Computed values

At the PET-OMAD-S+D3(BJ) (machine-learned potential) level, InAl4P4As [#82] shows an elastic stiffness coefficient c44 of 50.78 GPa, a Voigt-Reuss-Hill Poisson ratio ν_VRH of 0.298, an empirically estimated Vickers hardness of 5.686 GPa, a speed of sound (longitudinal, polycrystalline) of 6.304 km s⁻¹, a polycrystalline transverse sound velocity of 3.379 km s⁻¹ and a Debye temperature ΘD from the average sound velocity of 405.8 K.

At the PET-OMAD-S (machine-learned potential) level, Ti4Rh5Al [#123] shows an elastic stiffness coefficient c44 of 68.99 GPa, a Voigt-Reuss-Hill Poisson ratio ν_VRH of 0.355, a speed of sound (longitudinal, polycrystalline) of 5.657 km s⁻¹, a polycrystalline transverse sound velocity of 2.681 km s⁻¹ and a Debye temperature ΘD from the average sound velocity of 371.3 K.

At the Stillinger-Weber (force field) level, CdHg3Zn4Te8 [#156] shows an elastic stiffness coefficient c44 of 14.65 GPa, a Voigt-Reuss-Hill Poisson ratio ν_VRH of 0.334, a speed of sound (longitudinal, polycrystalline) of 3.285 km s⁻¹, a polycrystalline transverse sound velocity of 1.642 km s⁻¹ and a Debye temperature ΘD from the average sound velocity of 174.7 K.

At the PET-MAD-S 1.6 (machine-learned potential) level, CaSc2Au3 [#123] shows an elastic stiffness coefficient c44 of 33.90 GPa, a Voigt-Reuss-Hill Poisson ratio ν_VRH of 0.308, a speed of sound (longitudinal, polycrystalline) of 3.603 km s⁻¹, a polycrystalline transverse sound velocity of 1.898 km s⁻¹ and a Debye temperature ΘD from the average sound velocity of 229.6 K.